DFT results

SmSF (P4/nmm) / hybrid DFT (HSE06) / high-frequency relative permittivity: 5.14 / index of refraction (n): 2.27 / refractive index anisotropy (Δn): 0.270 / electronic zero-frequency reflectivity R(0): 0.150 / αe: 7.15 Å³ per formula unit
rutile stannic oxide (P42/mnm) / hybrid DFT (HSE06) / high-frequency relative permittivity: 3.92 / index of refraction (n): 1.98 / refractive index anisotropy (Δn): 0.094 / electronic zero-frequency reflectivity R(0): 0.108 / αe: 4.27 Å³ per formula unit [experimental value: electronic permittivity = 4 (rutile, directional average), refractive index = 1.997 (tetragonal, 293 K), size of the birefringence = 0.096 (cassiterite, at 589 nm, mean value, natural mineral)]
ZrSnGe2O7 (C2) / hybrid DFT (HSE06) / high-frequency relative permittivity: 3.97 / index of refraction (n): 1.99 / refractive index anisotropy (Δn): 0.092 / electronic zero-frequency reflectivity R(0): 0.110 / αe: 17.9 Å³ per formula unit
Zn2CoTa2O8 (C2/c) / r2SCAN+U and HSE06 / high-frequency relative permittivity: 4.25 / lattice contribution to the static dielectric constant: 13.4 / index of refraction (n): 2.06 / refractive index anisotropy (Δn): 0.068 / electronic zero-frequency reflectivity R(0): 0.120 / αe: 18.1 Å³ per formula unit